Calculated properties

| Compound | Space group | Case | Theory | Result |
|---|---|---|---|---|
| Cl6 Rb2 Se1 | No. 225 | free carriers (electrons) | r2SCAN+SOC | maximum PF/τ at 300 K 12 ×10¹⁰ W/(m K² s); maximum PF/τ at 600 K 29 ×10¹⁰ W/(m K² s); maximum PF/τ at 900 K 40 ×10¹⁰ W/(m K² s) |
| Mg3Rh4Sn4 intermetallic | No. 71 | - | r²SCAN | average QTAIM charge of Mg 1.57 e; average QTAIM charge of Rh -1.45 e; average QTAIM charge of Sn 0.27 e |